According to DFT-r2SCAN, rhombohedral La2SF4 (space group R-3m) has a heat capacity at constant volume (50 K) of 35.7 J/(mol K), a heat capacity at constant volume (100 K) of 87.5 J/(mol K), a heat capacity at constant volume (200 K) of 139.3 J/(mol K), a heat capacity at constant volume (298 K) of 156.8 J/(mol K), a heat capacity at constant volume (600 K) of 170.1 J/(mol K) and a heat capacity at constant volume (1000 K) of 172.9 J/(mol K).
At the DFT-r2SCAN level, monoclinic Cs2AlP3O10 (space group P21/c) shows a heat capacity at constant volume (50 K) of 67 J/(mol K), a heat capacity at constant volume (100 K) of 122 J/(mol K), a heat capacity at constant volume (200 K) of 206 J/(mol K), a heat capacity at constant volume (298 K) of 262 J/(mol K), a heat capacity at constant volume (600 K) of 344 J/(mol K) and a heat capacity at constant volume (1000 K) of 376 J/(mol K).
According to DFT-r2SCAN, monoclinic LiSrSbS3 (space group P21/c) has a heat capacity at constant volume (50 K) of 42.6 J/(mol K), a heat capacity at constant volume (100 K) of 88.2 J/(mol K), a heat capacity at constant volume (200 K) of 127.2 J/(mol K), a heat capacity at constant volume (298 K) of 138.6 J/(mol K), a heat capacity at constant volume (600 K) of 147.0 J/(mol K) and a heat capacity at constant volume (1000 K) of 148.8 J/(mol K).
According to r²SCAN+rVV10, monoclinic Ge3SeS2 (space group P21/m) has a heat capacity at constant volume (50 K) of 52.8 J/(mol K), a heat capacity at constant volume (100 K) of 98.4 J/(mol K), a heat capacity at constant volume (200 K) of 132.0 J/(mol K), a heat capacity at constant volume (298 K) of 141.0 J/(mol K), a heat capacity at constant volume (600 K) of 147.6 J/(mol K) and a heat capacity at constant volume (1000 K) of 148.8 J/(mol K).
At the r²SCAN+rVV10 level, triclinic ReTe2Cl12 (space group P-1) shows a heat capacity at constant volume (50 K) of 136 J/(mol K), a heat capacity at constant volume (100 K) of 240 J/(mol K), a heat capacity at constant volume (200 K) of 322 J/(mol K), a heat capacity at constant volume (298 K) of 348 J/(mol K), a heat capacity at constant volume (600 K) of 368 J/(mol K) and a heat capacity at constant volume (1000 K) of 372 J/(mol K).
At the DFT-r2SCAN level, orthorhombic BaAg2GeS4 (space group I222) shows a heat capacity at constant volume (50 K) of 77.6 J/(mol K), a heat capacity at constant volume (100 K) of 127.2 J/(mol K), a heat capacity at constant volume (200 K) of 170.4 J/(mol K), a heat capacity at constant volume (298 K) of 184.8 J/(mol K), a heat capacity at constant volume (600 K) of 195.2 J/(mol K) and a heat capacity at constant volume (1000 K) of 198.4 J/(mol K).
According to DFT-r2SCAN, BaSrZn2F8 (space group I-4) has a heat capacity at constant volume (50 K) of 78 J/(mol K), a heat capacity at constant volume (100 K) of 158 J/(mol K), a heat capacity at constant volume (200 K) of 236 J/(mol K), a heat capacity at constant volume (298 K) of 265 J/(mol K), a heat capacity at constant volume (600 K) of 290 J/(mol K) and a heat capacity at constant volume (1000 K) of 296 J/(mol K).
At the r²SCAN+U level, triclinic FeGe(BO3)2 (space group P-1) shows a heat capacity at constant volume (50 K) of 10 J/(mol K), a heat capacity at constant volume (100 K) of 45 J/(mol K), a heat capacity at constant volume (200 K) of 110 J/(mol K), a heat capacity at constant volume (298 K) of 151 J/(mol K), a heat capacity at constant volume (600 K) of 209 J/(mol K) and a heat capacity at constant volume (1000 K) of 232 J/(mol K).
At the r²SCAN+rVV10 level, BaAl2SnS6 (space group C2/c) shows a heat capacity at constant volume (50 K) of 56 J/(mol K), a heat capacity at constant volume (100 K) of 124 J/(mol K), a heat capacity at constant volume (200 K) of 194 J/(mol K), a heat capacity at constant volume (298 K) of 220 J/(mol K), a heat capacity at constant volume (600 K) of 241 J/(mol K) and a heat capacity at constant volume (1000 K) of 246 J/(mol K).
According to DFT-r2SCAN, A15 Ta3Sn has a heat capacity at constant volume (50 K) of 40.8 J/(mol K), a heat capacity at constant volume (100 K) of 75.2 J/(mol K), a heat capacity at constant volume (200 K) of 92.4 J/(mol K), a heat capacity at constant volume (298 K) of 96.4 J/(mol K), a heat capacity at constant volume (600 K) of 98.8 J/(mol K) and a heat capacity at constant volume (1000 K) of 99.6 J/(mol K).
According to DFT-r2SCAN, monoclinic copper(II) sulfate (CuSO4) (space group C2/c) has a heat capacity at constant volume (50 K) of 18.0 J/(mol K), a heat capacity at constant volume (100 K) of 42.0 J/(mol K), a heat capacity at constant volume (200 K) of 75.0 J/(mol K), a heat capacity at constant volume (298 K) of 96.6 J/(mol K), a heat capacity at constant volume (600 K) of 128.4 J/(mol K) and a heat capacity at constant volume (1000 K) of 141.0 J/(mol K). Experimentally, CuSO4 (Pnma) has a heat capacity of 100 J/(mol K).
According to r²SCAN+rVV10, rhombohedral Ga2ZrI6 (space group R-3) has a heat capacity at constant volume (50 K) of 143.1 J/(mol K), a heat capacity at constant volume (100 K) of 195.3 J/(mol K), a heat capacity at constant volume (200 K) of 216.0 J/(mol K), a heat capacity at constant volume (298 K) of 220.5 J/(mol K), a heat capacity at constant volume (600 K) of 223.2 J/(mol K) and a heat capacity at constant volume (1000 K) of 224.1 J/(mol K).